First-principles data

r2SCAN+rVV10 run on SrKPSe4 [#11] finished: energy separation ΔE to the next valence band = 0.11 eV